Computed values

crystal	space group	functional	remark	result
CuAu-ordered Ga₂AsP	-	DFT-PBE	-	cell volume 88.94 Å³; number of formula units Z 1
MgTe	F-43m	DFT-PBEsol	-	cell volume (Z = 4) 267.2 Å³
Rh4As4Te3Se	R3	SCAN0	-	cell volume (hexagonal axes, 36 atoms) 669.6 Å³
thorium magnesium palladium germanide (ThMgPd₂Ge₂)	#164	DFT-r2SCAN	-	cell volume (6 atoms) 113.3 Å³
ZrTiPd2	P4/mmm	MS-PBEl	-	cell volume 68.15 Å³; number of formula units Z 1
bismuth gallium oxide (Bi₃Ga₅O₁₂)	#230	r²SCAN+rVV10	-	cell volume 1952 Å³; number of atoms in the cell 160
intermetallic TiNiAl₄	#38	DFT-r2SCAN	-	cell volume (12 atoms) 173.0 Å³
intermetallic BaNiIn	#11	r²SCAN+rVV10	-	cell volume (Z = 2) 169.2 Å³
HfZrRh2P2	R3m	DFT-r2SCAN	-	cell volume (hexagonal axes) 314.7 Å³; number of formula units Z 3
iron aluminate	#141	r²SCAN+U	-	cell volume (Z = 4) 271.0 Å³
HgMg₂S₂Se	#156	DFT-PBEsol	-	cell volume (6 atoms) 147.7 Å³
Cu₂HgSiS₄	#31	DFT-HSE06	-	cell volume (Z = 2) 312.6 Å³; volume per atom 19.54 Å³
wurtzite-stannite Cu2ZnGeS4	Pmn21	DFT-r2SCAN	-	cell volume 296.6 Å³; number of formula units Z 2
barium gold gallium silicide (BaAuGa₂Si)	#107	PET-OMat-S (machine-learned potential)	-	cell volume 226.2 Å³; number of formula units Z 2
CrS	P63/mmc	DFT-HSE06	not the ground state	cell volume 66.80 Å³; number of formula units Z 2; volume per atom 16.70 Å³
Ti2Ta	P6/mmm	DFT-r2SCAN	-	cell volume (Z = 1) 52.98 Å³